Crystal; Space group; Theory; Result
LaCu3; Cmcm; r2SCAN; unit cell volume (16 atoms) 283.4 Å³
Cu3O6Tl; Cmmm, No. 65; r2SCAN+U; "unit cell volume 215.0 Å³; number of formula units Z 2; volume per atom 10.75 Å³"
AcS; Cmcm; r2SCAN; unit cell volume (8 atoms) 228.8 Å³
Pt2AgAu5; I4/mmm; LDA; "unit cell volume (Z = 2) 257.3 Å³; volume per atom 16.08 Å³"